Lu₂MnSe₄ (Fd3̄m) by r2SCAN meta-GGA => density 6.45 g/cc, energy relative to the most stable decomposition products 1 meV/atom, E_coh per atom 4.91 eV atom⁻¹